Calculated properties

Calculations on orthorhombic PdSb [Cmcm] with r2SCAN meta-GGA yield a unit-cell volume (8 atoms) of 165.0 Å³.

With MACE-MPA-0 (machine-learned potential), we obtain for cubic Ga₄Sb₃As [P-43m] a unit cell volume of 226.3 Å³ and a number of formula units Z of 1.